Simulation summary

formula & space group & functional & electrons per atom (filled shells, In 5p) & band centre from the Fermi level (filled shells, In 5p) [eV] \\
\hline
YPtIn2 & Cmcm & r²SCAN & 2.2 & -3.07 \\